{"compound": "tetragonal LuSb2O4Cl", "space_group": "P4/mmm", "method": "DFT-r2SCAN", "bulk modulus K [GPa]": 87}
{"compound": "CaY4Zn5", "space_group": "P4/mmm", "method": "DFT-r2SCAN", "bulk modulus K [GPa]": 58}